crystal, space group, functional, cell volume [Å³], number of formula units Z
KLuO2, #194, r2SCAN+D3(BJ)-ATM, 120.5, 2